| crystal | symmetry | system | method | remark | result | experiment |
|---|---|---|---|---|---|---|
| Ca4ZnO5 | #79 | biaxial ε_∥ = +0.5%, (001) plane | MACE-MPA-0 (machine-learned potential) | - | average volume per atom 13.5 Å³ per atom | - |
| ZrTaN | P4/nmm | - | DFT (r2SCAN) | - | C_abs/V of a small sphere in water (400–700 nm) 21 μm²/μm³; C_abs/V of a small sphere in water (700–1350 nm) 5.8 μm²/μm³ | - |
| vertical In2Se3-tet/BiI3 heterostructure of monolayers | - | - | HSE06 with r²SCAN's spin-orbit shift | - | theoretical bandgap of BiI3 2.16 eV; theoretical bandgap of In2Se3-tet 1.50 eV | - |
| Hf3C2N | #71 | - | DFT (r2SCAN) | - | CIELAB lightness 58; color coordinate a* 3; b* -4; C*_ab 5 | - |
| melt-quenched amorphous Si0.59B0.29Al0.07Ba0.05O1.77 | - | - | r²SCAN+rVV10 | a learned potential made the glass | isochoric specific heat capacity from harmonic phonons at 500 K 0.932 J/(g K); isochoric specific heat capacity from harmonic phonons at 600 K 0.997 J/(g K) | - |
| ThV2O6 | #12 | - | r²SCAN+U | - | spin splitting between the valence band edges 1.68 eV; opposite-spin CBM relative to the overall CBM 0.75 eV | - |
| ZnAl2O4 spinel | #227 | +0.5% axial strain in the [110] direction | hybrid DFT (HSE06) | - | crystal density 4.592 g/cc; mean NN distance 1.917 Å; min. O–1NN distance 1.910 Å; longest O bond length in the first coordination shell 1.956 Å; average Poisson strain -0.143 % | unstrained ZnAl2O4 (gahnite, Fd-3m): density 4602 kg/m³ (293 K) |
| Au3NbTe4 | #215 | Te vacancy, defect formation energy minimized over growth conditions | r²SCAN+rVV10 with HSE06 band edges | - | E_form at the VBM (q = +2) 2.94 eV; E_form at the VBM (q = +1) 2.52 eV; E_form at the VBM (q = 0) 2.15 eV; E_form at the VBM (q = -1) 3.07 eV; E_form at the VBM (q = -2) 4.31 eV; E_form at the VBM (q = -3) 6.24 eV | - |
| Ba3ZnRu2O9 | #194 | - | DFT (r2SCAN) | - | electron mass m* in the basal (ab) plane 2.9 mₑ; m_e* along c 7.8 mₑ | - |
| VMn2Co | P4/mmm | - | DFT (r2SCAN) | - | m(V) -1.99 μ_B; m(Mn) 2.92 μ_B; m(Co) 1.71 μ_B | - |
| RaMn2F6 | P-31m | - | r²SCAN+U | - | electric field gradient V_zz at F -3.15 ×10²¹ V/m²; (V_xx − V_yy)/V_zz at the F site 0.53 | - |
| Li4Gd3Pb4 | #71 | - | DFT (r2SCAN) | - | ΔH_f -0.59 eV per atom | - |